Sn2Pb3Se5 [I4/mmm, No. 139] was studied in MS2, where its cell volume V (Z = 2) equals 555.2 Å³.
Within GGA-PBEsol, PbCdAg2S2Se2 [Fmm2, No. 42] is found to have a cell volume V (Z = 4) of 836.7 Å³.
TiHfCN [Pm] was studied in r²SCAN, where its cell volume V (Z = 4) equals 176.0 Å³.
GaAuMg [F-43m, No. 216] was studied in HISS, where its cell volume V (12 atoms) equals 239.9 Å³.
InSc3N4 [C2/c, No. 15] was studied in GGA-PBEsol, where its cell volume V equals 369.4 Å³, its number of formula units Z equals 4 and its volume per atom equals 11.55 Å³.
Within HSE, AuCsSe2 [P4/mbm, No. 127] is found to have a cell volume V (Z = 2) of 267.9 Å³.
AlB3N4 [Imm2] was studied in GFN1-xTB (tight binding) (remark: doubtful: it relaxed to a cell whose proportions differ from the given one's by over 8%), where its cell volume V equals 184.9 Å³ and its number of formula units Z equals 2.
Bi2S3 [Pccn, No. 56] was studied in MACE-MPA-0 (machine-learned potential), where its cell volume V equals 595.5 Å³ and its number of atoms in the cell equals 20.
Within GGA-PBEsol, TaO(PO4) [P4/nmm] is found to have a cell volume V (14 atoms) of 166.6 Å³.
GaAlSc2N4 [R3m, No. 160] was studied in DFT-LDA, where its cell volume V (hexagonal axes, 24 atoms) equals 236.0 Å³ and its volume per atom equals 9.832 Å³.
Bi2SrBaLi2 [P-6m2, No. 187] was studied in r²SCAN+rVV10, where its cell volume V equals 372.2 Å³ and its number of atoms in the cell equals 12.
Within r²SCAN, RhMnHfGe [F-43m, No. 216] is found to have a cell volume V of 230.5 Å³, a number of formula units Z of 4 and a volume per atom of 14.41 Å³.
Ta5Cu [P4/mmm] was studied in GGA-PBEsol, where its cell volume V equals 99.93 Å³, its number of atoms in the cell equals 6 and its volume per atom equals 16.65 Å³.
Ga2Pd2Sm [I4/mmm, No. 139] was studied in SevenNet-l3i5 (machine-learned potential) (remark: doubtful: it relaxed to a cell whose proportions differ from the given one's by over 8%), where its cell volume V (10 atoms) equals 191.8 Å³ and its volume per atom equals 19.18 Å³.
Au2CuIn [Fm-3m] was studied in GGA-PBEsol, where its cell volume V (Z = 4) equals 265.8 Å³ and its volume per atom equals 16.61 Å³.
Ti4Y2LaN8 [I4/mmm, No. 139] was studied in r²SCAN, where its cell volume V equals 396.3 Å³, its number of atoms in the cell equals 30 and its volume per atom equals 13.21 Å³.
Sn4PbO9 [C2, No. 5] was studied in HSE12s, where its cell volume V (Z = 2) equals 434.6 Å³.
Within r²SCAN+D3(BJ), Pt3SSe5 [P31m, No. 157] is found to have a cell volume V of 185.6 Å³, a number of atoms in the cell of 9 and a volume per atom of 20.63 Å³.
Within r²SCAN+D3(BJ), Nb2TiHfSe8 [C2/m, No. 12] is found to have a cell volume V (24 atoms) of 542.5 Å³.
TiSSe [P6_3mc, No. 186] was studied in HSE06+D3(BJ), where its cell volume V (Z = 2) equals 116.4 Å³.
Within DFT-LDA, MgZnSe2 [R3m] is found to have a cell volume V (hexagonal axes) of 279.8 Å³ and a number of formula units Z of 3.
CuNi [P4/nmm, No. 129] was studied in PET-OMat-S (machine-learned potential), where its cell volume V (Z = 2) equals 44.87 Å³.
GeSi3 [C2/m, No. 12] was studied in PET-MAD-S 1.6 (machine-learned potential), where its cell volume V equals 332.1 Å³, its number of formula units Z equals 4 and its volume per atom equals 20.75 Å³.
Sn2CaN2 [R-3m, No. 166] was studied in SevenNet-l3i5+D3(BJ) (machine-learned potential) (remark: doubtful: it relaxed to a cell whose proportions differ from the given one's by over 8%), where its cell volume V (hexagonal axes) equals 241.3 Å³ and its number of formula units Z equals 3.